Calculated properties

formula & space group & case & functional & remark & result \\
\hline
Ca2MoWO8 & P2/c & 2 + 2 superlattice & HSE06 & - & formation enthalpy -2.63 eV/atom \\
As2 Ir1 Si3 & P1, triclinic & at a temperature of 300 K & r²SCAN & - & median phonon mean free path for heat conduction 150 nm; thermal-conductivity-weighted median phonon group velocity 3.0 km/s; τ_median of heat-conducting phonons 44 ps \\
Au2Pb/Si(111) stack & - & - & r²SCAN with HSE06 band edges & this method failed its lab check & barrier height ΦBn 0.74 eV; barrier height ΦBp 0.38 eV \\
Ag2 F6 Sn1 & P42/mnm, tetragonal & - & r²SCAN shifted to the HSE06 gap & - & long-wavelength refractive index 1.54; electronic part of the relative permittivity (εel) 2.37; n at 589 nm 1.56; long-wavelength Δn 0.008; optical anisotropy Δn (589 nm) 0.006; Abbe no. 39 \\
Ba1 Ga4 O8 Sr1 & F-43m, cubic & - & r²SCAN & - & volume per atom 13.0 Å³ per atom \\
Zr4As3P & P-3m1 & - & r²SCAN & - & 400–700 nm absorption cross section per volume of a sphere in water in the small-particle limit 16 μm²/μm³; 700–1350 nm absorption cross section per volume of a sphere in water in the small-particle limit 5.7 μm²/μm³ \\
Hf3Pd2PtAl3 & P-6 & - & r²SCAN & - & Hf-5d N(EF) per eV per Hf atom 0.79; Pd-4d N(EF) per eV per Pd atom 0.15; Pt-5d N(EF) per eV per Pt atom 0.20; Al-3p N(EF) per eV per Al atom 0.27 \\
C14 LuRu2 & - & - & r²SCAN+SOC & - & magnetic polarization J (spin only) 0.06 T \\
film of Pm-3m YMg(110) on Ia-3 Gd2O3(110) & - & - & r²SCAN+rVV10 with HSE06 band edges & this method failed a lab check: a barrier's change between two metals on one substrate; 4f levels left out & barrier height ΦBn 0.93 eV; barrier height ΦBp 4.46 eV \\
Fe2SeS3 & Pm & - & r²SCAN & - & elastic stiffness constant C46 -1.3 GPa \\
B2 Ca2 Ni1 Rh5 & P4/mbm, tetragonal & - & PBEsol & - & largest site-resolved magnetic moment 0.63 μ_B; magnetic polarization J 0.09 T; abs(P(EF)) 39 %; E(lowest non-FM order) − E(FM) 8 meV per magnetic atom \\
a-HfLaSiOxNy (Hf:La:Si = 70:23:7, O:N = 57:43) & - & - & r²SCAN+rVV10 & a learned potential made the glass; this method failed its lab check; its conductivities tend to be low & Allen-Feldman thermal conductivity at 100 K 0.382 W m⁻¹ K⁻¹; Allen-Feldman thermal conductivity at 150 K 0.509 W m⁻¹ K⁻¹; Allen-Feldman thermal conductivity at 200 K 0.606 W m⁻¹ K⁻¹; Allen-Feldman thermal conductivity at 250 K 0.675 W m⁻¹ K⁻¹; Allen-Feldman thermal conductivity at 400 K 0.788 W m⁻¹ K⁻¹; Allen-Feldman thermal conductivity at 500 K 0.823 W m⁻¹ K⁻¹ \\
Nd1 Zn3 & Pnma, orthorhombic & - & r²SCAN & - & Im ε_inter at ħω = 3 eV 16; Im ε_inter at ħω = 5 eV 7.0 \\
Au1 I3 Rb1 & C2/m, monoclinic & - & r²SCAN+rVV10 & without LO-TO splitting & ω_max(Γ) 192 cm-1 \\
IrZnSn4 & C2/m & - & r²SCAN & - & electric field gradient Vzz at Zn -5.91 ×10²¹ V/m²; quadrupole asymmetry parameter for zinc 0.19; magnitude of the Zn quadrupole coupling constant 17.4 MHz; frequency of the uppermost Zn NQR line 5.19 MHz \\
Ge6 Mo2 Nb1 & C222, orthorhombic & - & r²SCAN & - & Bader volume averaged over Nb sites 14.1 Å3; Bader volume averaged over Mo sites 15.3 Å3; Bader volume averaged over Ge sites 15.7 Å3 \\